Calculated properties

r2SCAN run on YMo2Si2C (space group P4/mmm) finished: absorption cross section per unit volume of a small sphere in water from 400 to 700 nm = 14 μm²/μm³, absorption cross section per unit volume of a small sphere in water from 700 to 1350 nm = 5.1 μm²/μm³
r²SCAN+rVV10 run on MoTe2 (space group Pmn21) finished: absorption cross section per unit volume of a small sphere in water from 400 to 700 nm = 6.8 μm²/μm³, absorption cross section per unit volume of a small sphere in water from 700 to 1350 nm = 3.2 μm²/μm³
r2SCAN run on Ta2V (space group Cmcm) finished: absorption cross section per unit volume of a small sphere in water from 400 to 700 nm = 9.3 μm²/μm³, absorption cross section per unit volume of a small sphere in water from 700 to 1350 nm = 3.0 μm²/μm³
r2SCAN run on Ba2Pt3AgGe4 (space group P-4m2) finished: absorption cross section per unit volume of a small sphere in water from 400 to 700 nm = 28 μm²/μm³, absorption cross section per unit volume of a small sphere in water from 700 to 1350 nm = 6.0 μm²/μm³
r2SCAN run on Mg6CuSi (space group Amm2) finished: absorption cross section per unit volume of a small sphere in water from 400 to 700 nm = 10 μm²/μm³, absorption cross section per unit volume of a small sphere in water from 700 to 1350 nm = 2.5 μm²/μm³
r2SCAN run on Y6Ru5Zn (space group Cmmm) finished: absorption cross section per unit volume of a small sphere in water from 400 to 700 nm = 19 μm²/μm³, absorption cross section per unit volume of a small sphere in water from 700 to 1350 nm = 5.8 μm²/μm³
r2SCAN run on Ca2Ir2Pt (space group Immm) finished: absorption cross section per unit volume of a small sphere in water from 400 to 700 nm = 14 μm²/μm³, absorption cross section per unit volume of a small sphere in water from 700 to 1350 nm = 4.7 μm²/μm³
r2SCAN run on Ag2Au7Ge2 (space group Immm) finished: absorption cross section per unit volume of a small sphere in water from 400 to 700 nm = 20 μm²/μm³, absorption cross section per unit volume of a small sphere in water from 700 to 1350 nm = 3.0 μm²/μm³
r2SCAN run on BaIn4Sn2 (space group P4_2/mnm) finished: absorption cross section per unit volume of a small sphere in water from 400 to 700 nm = 11 μm²/μm³, absorption cross section per unit volume of a small sphere in water from 700 to 1350 nm = 2.5 μm²/μm³
r2SCAN run on Sc3RhIn2GaGe2 (space group Amm2) finished: absorption cross section per unit volume of a small sphere in water from 400 to 700 nm = 9.7 μm²/μm³, absorption cross section per unit volume of a small sphere in water from 700 to 1350 nm = 3.6 μm²/μm³
r2SCAN run on Zr4PdC2 (space group Cmcm) finished: absorption cross section per unit volume of a small sphere in water from 400 to 700 nm = 17 μm²/μm³, absorption cross section per unit volume of a small sphere in water from 700 to 1350 nm = 6.4 μm²/μm³
r2SCAN run on Nb2P (space group Pnma) finished: absorption cross section per unit volume of a small sphere in water from 400 to 700 nm = 13 μm²/μm³, absorption cross section per unit volume of a small sphere in water from 700 to 1350 nm = 4.5 μm²/μm³
r²SCAN+rVV10 run on IrIBr6 (space group C2/m) finished: absorption cross section per unit volume of a small sphere in water from 400 to 700 nm = 12 μm²/μm³, absorption cross section per unit volume of a small sphere in water from 700 to 1350 nm = 11 μm²/μm³
r2SCAN run on YMnCo4 (space group F-43m) finished: absorption cross section per unit volume of a small sphere in water from 400 to 700 nm = 16 μm²/μm³, absorption cross section per unit volume of a small sphere in water from 700 to 1350 nm = 3.6 μm²/μm³
r2SCAN run on La3Cu2In7 (space group R-3m) finished: absorption cross section per unit volume of a small sphere in water from 400 to 700 nm = 13 μm²/μm³, absorption cross section per unit volume of a small sphere in water from 700 to 1350 nm = 3.5 μm²/μm³
r2SCAN run on RhCu (space group Pmmn) finished: absorption cross section per unit volume of a small sphere in water from 400 to 700 nm = 12 μm²/μm³, absorption cross section per unit volume of a small sphere in water from 700 to 1350 nm = 2.7 μm²/μm³
r2SCAN run on Ca2Mg6Ge3 (space group P-62m) finished: absorption cross section per unit volume of a small sphere in water from 400 to 700 nm = 12 μm²/μm³, absorption cross section per unit volume of a small sphere in water from 700 to 1350 nm = 4.5 μm²/μm³
r²SCAN+rVV10 run on BiTeS (space group C2/m) finished: absorption cross section per unit volume of a small sphere in water from 400 to 700 nm = 8.0 μm²/μm³, absorption cross section per unit volume of a small sphere in water from 700 to 1350 nm = 3.1 μm²/μm³
r2SCAN run on Gd5Si4 (space group Pnma) finished: absorption cross section per unit volume of a small sphere in water from 400 to 700 nm = 13 μm²/μm³, absorption cross section per unit volume of a small sphere in water from 700 to 1350 nm = 4.8 μm²/μm³
r2SCAN run on ErNiGa2 (space group Cmcm) finished: absorption cross section per unit volume of a small sphere in water from 400 to 700 nm = 16 μm²/μm³, absorption cross section per unit volume of a small sphere in water from 700 to 1350 nm = 5.1 μm²/μm³
r2SCAN run on Zr2NbCu (space group P4/mmm) finished: absorption cross section per unit volume of a small sphere in water from 400 to 700 nm = 16 μm²/μm³, absorption cross section per unit volume of a small sphere in water from 700 to 1350 nm = 4.3 μm²/μm³
r²SCAN+rVV10 run on PdPt3Se8 (space group R-3m) finished: absorption cross section per unit volume of a small sphere in water from 400 to 700 nm = 11 μm²/μm³, absorption cross section per unit volume of a small sphere in water from 700 to 1350 nm = 2.6 μm²/μm³
r2SCAN run on Mg5Ga2 (space group C2/c) finished: absorption cross section per unit volume of a small sphere in water from 400 to 700 nm = 8.6 μm²/μm³, absorption cross section per unit volume of a small sphere in water from 700 to 1350 nm = 2.8 μm²/μm³
r2SCAN run on HfPt2Al3 (space group Pmc2_1) finished: absorption cross section per unit volume of a small sphere in water from 400 to 700 nm = 16 μm²/μm³, absorption cross section per unit volume of a small sphere in water from 700 to 1350 nm = 4.3 μm²/μm³